Computed values

When the Sc$_{9}$Al$_{3}$N$_{2}$(0001) surface in P$\bar{3}$m1, #164 (outermost layer Sc$_{3}$Al, subsurface N, Sc$_{3}$Al and N) is calculated with DFT-r2SCAN, the outward relaxation of surface Sc atoms relative to the slab center is 0.03 Å and the outward relaxation of surface Al atoms relative to the slab center is -0.06 Å.

When the (100) surface of Cs2MnBr4 in Pnma (ending in Cs over 2 Br, Br, Mn and Cs) is calculated with r2SCAN+U+rVV10, the outward relaxation of surface Cs atoms relative to the slab center is -0.03 Å.

We ran r2SCAN+rVV10 on the Hg$_{4}$TeSe$_{3}$(010) surface in Pmn2$_{1}$, #31 (outermost layer HgTe, subsurface HgSe) and found that its outward relaxation of surface Te atoms relative to the slab center is 0.34 Å and its outward relaxation of surface Hg atoms relative to the slab center is -0.73 Å.

When the (10-1) surface of Y2PdGa in P21/m (ending in Y over Y and Ga) is calculated with DFT-r2SCAN, the outward relaxation of surface Y atoms relative to the slab center is -0.13 Å.

We ran DFT-r2SCAN on the (110) surface of CuMg4O5 in I4/mmm (ending in CuMg4O5 over CuMg4O5) and found that its outward relaxation of surface Mg atoms relative to the slab center is -0.03 Å, its outward relaxation of surface O atoms relative to the slab center is 0.02 Å and its outward relaxation of surface Cu atoms relative to the slab center is 0.13 Å.

When the Tb$_{3}$InS$_{6}$(010) surface in Pnnm, #58 (outermost layer Tb, subsurface S and S) is calculated with DFT-r2SCAN, the outward relaxation of surface Tb atoms relative to the slab center is -0.55 Å.

When the (111) surface of CsCl-type CoSi in Pm-3m (ending in half a plane of Si over Co) is calculated with DFT-r2SCAN, the outward relaxation of surface Si atoms relative to the slab center is -0.13 Å.

When the (010) surface of Ho3Ru2Ge3 in Cmcm (ending in 2 Ho over 2 Ge) is calculated with DFT-r2SCAN, the outward relaxation of surface Ho atoms relative to the slab center is -0.21 Å.